Calculated properties

delafossite CuCoO2 (R-3m), temperature: 300 by Boltzmann equation in r2SCAN+U -> average κ_lat (r2SCAN+U, 300 K) 115.1 W m⁻¹ K⁻¹, smallest principal value of the lattice thermal conductivity tensor at 300 K from the Boltzmann transport equation with r²SCAN+U 106.55 W m⁻¹ K⁻¹, r2SCAN+U Boltzmann-transport phonon thermal conductivity anisotropy factor (highest/lowest direction) at T = 300 K 1.12, mean relative phonon linewidth at 300 K (BTE, r2SCAN+U) 1.45 %, proportion of κ_lat due to intermode phonon tunnelling at 300 K (Boltzmann transport, r²SCAN+U) 0.07 %